| formula | symmetry | system | method | remark | result |
|---|---|---|---|---|---|
| KSi2N3 | Cmc21, no. 36 | at a temperature of 300 K | r2SCAN | - | median free path (heat carriers) 160 nm; median speed (heat carriers) 5.3 km/s; median lifetime (heat carriers) 28 ps |
| AlK2CsO3 | C2/m, no. 12 | - | r2SCAN | - | distance to the next valence band 0.02 eV |
| rock-salt NbC | Fm-3m | (110) surface, ending in half a plane of NbC over NbC | r2SCAN | - | outer atoms move out from slab middle (Nb) -0.26 Å; outer atoms move out from slab middle (C) -0.06 Å |
| a-Er2Zr2O7/GaN heterojunction | - | - | r2SCAN with hybrid band edges | a learned potential made the glass; 4f levels left out | hole barrier 1.306 eV |